Crystal  Space group  System  Method  Remark  Result
La4SnGe3  Cm  -1% biaxial strain parallel to (010)  PET-OMat-S (machine-learned potential)  -  volume 28.2 Å³ per atom
C13H12CuN2O8  P-1  -  r2SCAN+rVV10 shifted to the HSE06 gap  -  refractive index at 589 nm (at 32° from a) 1.47; refractive index at 589 nm (at 12° from c) 1.85; refractive index at 589 nm (at 21° from b) 1.89
Ca2Ni2Si  Fdd2  -  r2SCAN meta-GGA  metallic, and in good metals electrons carry most of the heat  bulk over shear modulus 2.22; longitudinal sound speed 5.35 km/s; transverse sound speed 2.84 km/s; mean sound speed 3.17 km/s; Debye temperature 357 K; minimum lattice thermal conductivity 0.87 W/(m K)
CdZn4Te5  R3m  -  r2SCAN+rVV10  -  volume 29.5 Å³ per atom
Zr2Ge3  Pmmn  slab: large  RPBE  +0.17 eV on another face  adsorption energy of H by RPBE -0.17 eV
ScV2MoC3H  R3m  -  r2SCAN meta-GGA  -  net magnetic moment 0.00 μB per atom
BiSe2 (bismuth diselenide)  C2/m  -  HSE06 hybrid DFT  -  computed band gap 1.26 eV
Y3RhPt2InGe2  Amm2  -  r2SCAN meta-GGA  -  states at the Fermi level per eV per atom of its element (Ge 4p) 0.36